{"formula": "LAMOX", "sg": "P1, #1", "case": "Zr on the La site", "xc": "the study of a defect in HSE06 (with r²SCAN's lattice and size correction)", "acceptor transition level of the defect above the valence band maximum (HSE06) [eV]": 3.51, "min(E_T − E_V, E_C − E_T) for the deepest defect level in HSE06 [eV]": 0.94, "zirconium donor binding energy below the conduction band edge with the HSE06 hybrid functional [eV]": 0.94}